Simulation summary

We ran PBEsol+DMFT on PtCo3Ni (R3m) (-0.75% uniaxial strain along [010]) and found that its electronic specific heat coefficient C_el/T is 69.40 mJ/(mol K²).

We ran PBEsol+DMFT on HfNbSe2Te2 (Cm) and found that its electronic specific heat coefficient C_el/T is 8.226 mJ/(mol K²).

We ran PBEsol+DMFT on VMnCoPd (Pmmm) (on the lattice of VMnCoNi) and found that its electronic specific heat coefficient C_el/T is 26.184 mJ/(mol K²).

We ran PBEsol+DMFT on a (10-10) slab of La3CoGa3Ge2 (lanthanum cobalt gallium germanide) (P-62m) (slab thickness = 6.2 Å) and found that its electronic specific heat coefficient C_el/T is 20.052 mJ/(mol K²).